{"compound": "NH4MnBr3", "space_group": "P63", "method": "r²SCAN+U+rVV10", "NN N–H separation [angstrom]": 1.02, "NN H–Br separation [angstrom]": 2.42, "NN Mn–Br separation [angstrom]": 2.68}